With BSE on r2SCAN, we obtain for CAsOF$_7$ (P2$_1$/c) a linear dichroism at the C 1s absorption edge of 17.00 Mb and a BSE core-exciton binding energy of the first C K-edge peak of 7.4 eV.